calcite-type scandium orthoborate / HSE06, on the structure from r2SCAN / electronic contribution to the relative permittivity at the HSE06 level: 3.40
MgHgO2 in R-3m / HSE06, on the structure from r2SCAN / electronic contribution to the relative permittivity at the HSE06 level: 4.52